formula  space group  functional  result
Br$_{6}$K$_{3}$Sb  No. 14  r2SCAN+rVV10  m* of holes at 2° from the normal to (001) 4.0 m₀; b-axis hole effective mass 6.1 m₀; valence-band hole effective mass at an angle of 2° to a 6.2 m₀
ClCrLaO$_{4}$  No. 12  DFT (r2SCAN)  c-axis hole effective mass 0.64 m₀
Er$_{2}$PbS$_{4}$  No. 62  DFT (r2SCAN)  b-axis hole effective mass 1.4 m₀; c-axis hole effective mass 1.7 m₀; hole effective mass along a 2.7 m₀
CuK$_{5}$Sb$_{2}$  No. 166  r2SCAN+rVV10  ab-plane hole mass 3.7 m₀; c-axis hole effective mass 2.3 m₀
CaBrCl  P3m1  r2SCAN+rVV10  ab-plane hole mass 3.0 m₀; c-axis hole effective mass 0.79 m₀
Cs$_{3}$IrNaO$_{6}$  No. 167  DFT (r2SCAN)  c-axis hole effective mass 4.7 m₀
Ruddlesden–Popper Fe$_{2}$La$_{2}$O$_{7}$Sr  No. 139  r2SCAN+U  ab-plane hole mass 0.69 m₀
AlInO$_{6}$Zn$_{3}$  No. 160  DFT (r2SCAN)  ab-plane hole mass 1.5 m₀
Br$_{7}$Ca$_{2}$CsRb$_{2}$  No. 139  r2SCAN+rVV10  ab-plane hole mass 3.9 m₀; c-axis hole effective mass 2.6 m₀
AgCl$_{6}$Cu$_{2}$  No. 2  r2SCAN+rVV10  hole effective mass along a direction 5° from [1$\bar{1}$$\bar{1}$] 1.1 m₀; hole effective mass along a direction 18° from [1$\bar{1}$1] 6.4 m₀; hole effective mass along a direction 11° from [11$\bar{1}$] 19 m₀
Be$_{2}$O$_{7}$Rb$_{2}$Si$_{2}$  No. 34  DFT (r2SCAN)  c-axis hole effective mass 3.3 m₀; hole effective mass along a 3.5 m₀; b-axis hole effective mass 6.4 m₀
CdLaRbS$_{3}$  No. 63  r2SCAN+rVV10  b-axis hole effective mass 1.9 m₀; hole effective mass along a 2.1 m₀; c-axis hole effective mass 7.7 m₀
GeHfNa$_{2}$Te$_{4}$  No. 10  r2SCAN+rVV10  hole effective mass along a 0.14 m₀; b-axis hole effective mass 0.57 m₀; out-of-plane hole effective mass (⊥ ab) 1.2 m₀
C$_{12}$H$_{6}$Br$_{4}$O$_{4}$S  No. 15  r2SCAN+rVV10  hole effective mass along a direction 9° from [101] 1.4 m₀; effective mass of holes at 23° to the c-axis 8.1 m₀
CN$_{2}$O$_{2}$Y$_{2}$  No. 194  DFT (r2SCAN)  ab-plane hole mass 3.1 m₀; c-axis hole effective mass 2.4 m₀
C$_{13}$H$_{14}$N$_{6}$O$_{3}$  No. 2  r2SCAN+rVV10  hole effective mass at 7° from the normal to the bc plane 8.2 m₀; hole effective mass along a direction 13° from [011] 22 m₀; hole effective mass along a direction 8° from [01$\bar{1}$] 48 m₀